DFT results

## PbHg2Cl6 (space group P-1)
HSE06 results
theoretical minimum direct band gap: 3.86 eV
theoretical band-gap energy (incl. SOC): 3.44 eV
theoretical lowest direct energy gap with spin–orbit effects: 3.75 eV

## monoclinic CuTcO4 (space group No. 14)
HSE06 results
theoretical minimum direct band gap: 1.28 eV